Simulation summary

* FrTa(AsO4)2 in C2/m: r2SCAN meta-GGA francium electric field gradient (V_zz) 9.75 ×10²¹ V/m², η_Q(Fr) 0.77, tantalum electric field gradient (V_zz) 6.94 ×10²¹ V/m², η_Q(Ta) 0.56, absolute value of the nuclear quadrupole coupling constant of tantalum 532 MHz, highest Ta NQR frequency 110 MHz
* BaGe2F6 in C2/c: r2SCAN meta-GGA barium electric field gradient (V_zz) 3.77 ×10²¹ V/m², η_Q(Ba) 0.73, absolute value of the nuclear quadrupole coupling constant of barium 21.5 MHz, highest Ba NQR frequency 11.7 MHz, germanium electric field gradient (V_zz) -19.2 ×10²¹ V/m², η_Q(Ge) 0.12
* Au4 Ba3 In4 in Immm: r2SCAN meta-GGA indium electric field gradient (V_zz) 5.60 ×10²¹ V/m², η_Q(In) 0.76, absolute value of the nuclear quadrupole coupling constant of indium 104 MHz, highest In NQR frequency 16.6 MHz
* Pd2 Sb1 Te2 in P63/mmc: r2SCAN+rVV10 antimony electric field gradient (V_zz) 15.8 ×10²¹ V/m², η_Q(Sb) 0.00, absolute value of the nuclear quadrupole coupling constant of antimony 207 MHz, highest Sb NQR frequency 62.2 MHz, tellurium electric field gradient (V_zz) 6.84 ×10²¹ V/m², η_Q(Te) 0.00
* Mn1 Ni1 P2 in Pmc21: r2SCAN meta-GGA manganese electric field gradient (V_zz) -3.52 ×10²¹ V/m², η_Q(Mn) 0.32, absolute value of the nuclear quadrupole coupling constant of manganese 28.1 MHz, highest Mn NQR frequency 8.25 MHz, nickel electric field gradient (V_zz) -1.13 ×10²¹ V/m², η_Q(Ni) 0.40
* Mo1 Ti2 in I4/mmm: r2SCAN meta-GGA titanium electric field gradient (V_zz) -0.31 ×10²¹ V/m², η_Q(Ti) 0.00, absolute value of the nuclear quadrupole coupling constant of titanium 1.88 MHz, highest Ti NQR frequency 0.403 MHz, molybdenum electric field gradient (V_zz) 4.26 ×10²¹ V/m², η_Q(Mo) 0.00
* Cu3PS4 in P-43m: r2SCAN meta-GGA copper electric field gradient (V_zz) 5.87 ×10²¹ V/m², η_Q(Cu) 0.00, absolute value of the nuclear quadrupole coupling constant of copper 31.2 MHz, highest Cu NQR frequency 15.6 MHz, phosphorus electric field gradient (V_zz) 0.00 ×10²¹ V/m², sulfur electric field gradient (V_zz) 18.7 ×10²¹ V/m²
* Al1 Fe1 Ni2 in I4/mmm: r2SCAN meta-GGA nickel electric field gradient (V_zz) -0.91 ×10²¹ V/m², η_Q(Ni) 0.00, absolute value of the nuclear quadrupole coupling constant of nickel 3.56 MHz, highest Ni NQR frequency 1.78 MHz, iron electric field gradient (V_zz) -0.44 ×10²¹ V/m², η_Q(Fe) 0.00
* Ni1 Pt1 Sc1 Zn1 in I-4m2: r2SCAN meta-GGA scandium electric field gradient (V_zz) -0.78 ×10²¹ V/m², η_Q(Sc) 0.00, absolute value of the nuclear quadrupole coupling constant of scandium 4.15 MHz, highest Sc NQR frequency 0.889 MHz, zinc electric field gradient (V_zz) -1.84 ×10²¹ V/m²
* Br3 Li6 N1 in Fm-3m: r2SCAN meta-GGA lithium electric field gradient (V_zz) -0.46 ×10²¹ V/m², η_Q(Li) 0.00, absolute value of the nuclear quadrupole coupling constant of lithium 0.440 MHz, highest Li NQR frequency 0.220 MHz, nitrogen electric field gradient (V_zz) 0.00 ×10²¹ V/m²
* Al1 Ba2 Pd2 in Fdd2: r2SCAN meta-GGA barium electric field gradient (V_zz) -13.5 ×10²¹ V/m², η_Q(Ba) 0.65, absolute value of the nuclear quadrupole coupling constant of barium 77.1 MHz, highest Ba NQR frequency 41.2 MHz, palladium electric field gradient (V_zz) -9.84 ×10²¹ V/m², η_Q(Pd) 0.76
* Ir1 O6 Rb1 U1 in Imma: r2SCAN meta-GGA rubidium electric field gradient (V_zz) 0.76 ×10²¹ V/m², absolute value of the nuclear quadrupole coupling constant of rubidium 2.45 MHz, highest Rb NQR frequency 1.23 MHz